Simulation summary

r2SCAN+rVV10 gives trigonal Ac$_2$TeSe$_2$ (space group P$\bar{3}$m1) a m$_h$* (ab plane) of 0.70 m0 and an effective hole mass along the crystallographic c axis of 0.37 m0. r2SCAN+rVV10 gives monoclinic Na$_2$UO$_2$Cl$_4$ (space group C2/m) an energy above the convex hull of 57 meV atom⁻¹, a cohesive energy per atom of 4.50 eV atom⁻¹, a density ρ of 2.94 g/cm3 and a ΔE$_f$ with SOC of -2.378 eV atom⁻¹. HSE predicts that Ca2Pt2Cd (space group Immm) has a calculated bandgap energy of 0.00 eV. r²SCAN gives CaCuBiTe3 (space group P21/m) a minimum optical phonon frequency ω$_{min}$ at the Γ point (imaginary modes negative) of 32.24 cm^-1. r²SCAN gives triclinic ordered Zn$_2$Ga$_{2.5}$Al$_{0.5}$ (space group P$\bar{1}$) an elastic modulus c$_{11}$ of 103 GPa, an elastic modulus c$_{12}$ of 55.1 GPa, an elastic modulus c$_{13}$ of 51.9 GPa, an elastic modulus c$_{22}$ of 90.6 GPa, an elastic modulus c$_{23}$ of 52.2 GPa and an elastic modulus c$_{33}$ of 109 GPa. r2SCAN+U predicts that Ac4Co3FeO12 (space group P-1) has a mean Bader basin volume V$_{Bader}$ of Co of 7.3 Å3, a mean Bader basin volume V$_{Bader}$ of Fe of 7.0 Å3, a mean Bader basin volume V$_{Bader}$ of Ac of 19.4 Å3 and a mean Bader basin volume V$_{Bader}$ of O of 11.3 Å3. r2SCAN shifted to the HSE06 gap predicts that monoclinic SrBeGe$_2$O$_6$ (space group C2/c) has an energy at which direct absorption first reaches 1 per micrometre of 5.29 eV, a calculated absorption edge offset above E$_g$ of 0.23 eV, an energy at which direct absorption first reaches 10 per micrometre of 6.05 eV, a linear absorption coefficient (direct transitions, 589 nm) of 0.00 per μm and a theoretical maximum power conversion efficiency of a 0.5 μm thick solar cell from direct absorption of 0.0 %. r²SCAN predicts that tetragonal Fe$_3$Rh$_2$Pd (space group P4/mmm) has a volume-normalized absorption cross section of a small nanosphere in water (400–700 nm) of 11 μm²/μm³ and a volume-normalized absorption cross section of a small nanosphere in water (700–1350 nm) of 5.4 μm²/μm³. r2SCAN+U predicts that trigonal RbMoS2O8 (space group P-3) has an O 2p orbital occupancy per atom of 4.9 and a barycentre of the filled part of the O 2p band referenced to the valence band edge E$_v$ of -4.07 eV. r²SCAN gives monoclinic YScO$_2$Se (space group P2$_1$/m) (temp. 600 K) a median mean free path (MFP) of heat-conducting phonons of 12 nm, a median speed of heat-carrying phonons of 2.9 km s⁻¹ and a median τ of heat-carrying phonons of 3.9 ps. r²SCAN predicts that olivine-type Mg$_2$SiS$_4$ (temp. 600 K) has a phonon frequency at which cumulative κ$_{lat}$ reaches 50% of the total of 68 cm^-1 and a phonon frequency at which cumulative κ$_{lat}$ reaches 90% of the total of 173 cm^-1. r²SCAN gives tetragonal Ca$_5$Pd$_2$Pt (space group I4/mcm) a DOS at E$_F$ of 0.54 per eV per atom. r²SCAN predicts that orthorhombic CaRhGe$_3$ (space group Cmmm) has an electric field gradient (EFG) V$_{zz}$ at calcium nuclei of 1.00 ×10²¹ V/m², a (V$_{xx}$ − V$_{yy}$)/V$_{zz}$ at the Ca site of 0.14, a magnitude of e²qQ/h at the Ca site of 0.984 MHz, a position of the highest-frequency peak in the calcium NQR spectrum of 0.210 MHz, an electric field gradient (EFG) V$_{zz}$ at rhodium nuclei of -6.04 ×10²¹ V/m² and a (V$_{xx}$ − V$_{yy}$)/V$_{zz}$ at the Rh site of 0.22. r2SCAN+rVV10 predicts that Li(NH3)At (space group P21) has a layer height h from lowest to highest nucleus of 6.92 Å, a layer-to-layer distance in the crystal of 7.24 Å and a closest interlayer contact distance of 2.90 Å. r²SCAN gives monoclinic Sr$_{13}$Al$_6$Si$_8$O (space group C2/m) a shear elastic modulus of 31.9 GPa, a Young's modulus E of 77.1 GPa, a Poisson's ratio σ of 0.21, a density ρ of 3.24 g/cm3, a modulus of hydrostatic compression of 44.1 GPa and a universal anisotropic index of 0.09. r2SCAN+rVV10 with HSE06 band edges predicts that the Nb (110)–KBr (001) interface has a φ$_{Bn}$ of 1.28 eV. r²SCAN gives Ta2TeO8 (space group C2/m) an electric field gradient (EFG) V$_{zz}$ at tantalum nuclei of -13.3 ×10²¹ V/m², a (V$_{xx}$ − V$_{yy}$)/V$_{zz}$ at the Ta site of 0.05, a magnitude of e²qQ/h at the Ta site of 1018 MHz, a position of the highest-frequency peak in the tantalum NQR spectrum of 218 MHz, an electric field gradient (EFG) V$_{zz}$ at tellurium nuclei of -8.58 ×10²¹ V/m² and a (V$_{xx}$ − V$_{yy}$)/V$_{zz}$ at the Te site of 0.36. r2SCAN with spin–orbit coupling gives orthorhombic HfZrCoCu (space group Amm2) an orbital contribution to the Co magnetic moment with spins oriented along the c axis of 0.058 μ_B. r²SCAN predicts that L21 FeNi$_2$Ga (ferromagnetic alignment) has a cell volume per atom of 11.7 A^3/atom. r²SCAN gives tetragonal BaRhInGe (space group P4/nmm) an imaginary part of the interband dielectric function at 3 eV of 7.6 and an imaginary part of the interband dielectric function at 5 eV of 5.5. r2SCAN+rVV10 gives monoclinic Nb$_2$PtSe$_2$S$_4$ (space group C2/m) an rms displacement of Se along the a axis at 298 K of 0.099 Å, a root mean square displacement (RMSD) of Se along the crystallographic b axis at 298 K of 0.081 Å, a √⟨u_c²⟩ of Se at 298 K of 0.094 Å, an rms displacement of S along the a axis at 298 K of 0.096 Å, a root mean square displacement (RMSD) of S along the crystallographic b axis at 298 K of 0.089 Å and a √⟨u_c²⟩ of S at 298 K of 0.090 Å. r²SCAN predicts that tetragonal Ta$_7$Mo$_2$Ga$_3$ (116) (space group P4$_2$/mmc) has an E$_{surf}$ of 2.33 J/m^2. r²SCAN gives orthorhombic ordered Sn$_{0.25}$Si$_{0.5}$Ge$_{0.25}$ (space group Imm2) an average bond length from Ge to its 4 closest atoms of 2.503 Å. r²SCAN predicts that tetragonal Ca$_4$PbSn (space group P4/mmm) has a mean Bader basin volume V$_{Bader}$ of Ca of 18.1 Å3, a mean Bader basin volume V$_{Bader}$ of Pb of 72.5 Å3 and a mean Bader basin volume V$_{Bader}$ of Sn of 71.7 Å3. HSE predicts that monoclinic NaZr$_2$F$_8$ (space group C2/m) has a calculated bandgap energy of 0.00 eV. r2SCAN and r2SCAN+rVV10 predicts that tetragonal MgCdZn$_2$Te$_4$ (space group I$\bar{4}$2m) (remark: signs depend on the cell's orientation) has a purely electronic Pockels coefficient r63 of -3.28 pm/V and a purely electronic Pockels coefficient r41 of -3.29 pm/V. r²SCAN predicts that Sc3Au2Hg3 (space group P-62m) has a PDOS(E$_F$) of scandium 3d orbitals per eV per atom of Sc of 1.15, a PDOS(E$_F$) of gold 5d orbitals per eV per atom of Au of 0.069 and a PDOS(E$_F$) of mercury 5d orbitals per eV per atom of Hg of 0.025. HSE12s predicts that Sc2Pd2ZnAu (space group Amm2) has a cell volume per atom of 17.3 A^3/atom. r²SCAN predicts that MgZrZn10 (space group Pmmm) has a DOS at E$_F$ of 0.26 per eV per atom. r2SCAN+U predicts that monoclinic double perovskite Sr$_2$MnTeO$_6$ has a bulk modulus divided by modulus of rigidity of 2.14, a longitudinal sound velocity v$_L$ of 6.13 km s⁻¹, a shear sound velocity of 3.29 km s⁻¹, an average sound velocity of 3.67 km s⁻¹, a T$_D$ of 465 K and a minimum lattice contribution to the thermal conductivity of 1.3 W/m·K. r2SCAN+rVV10 predicts that Zn(0001) on CaF2(110) (fluorite structure) has an equilibrium interface separation d$_{eq}$ of 2.66 Å. r²SCAN gives MgPdCuZn (space group F-43m) a shear elastic modulus of 30.4 GPa, a Young's modulus E of 83.7 GPa, a Poisson's ratio σ of 0.38, a density ρ of 7.58 g/cm3, a modulus of hydrostatic compression of 115 GPa and a universal anisotropic index of 9.5.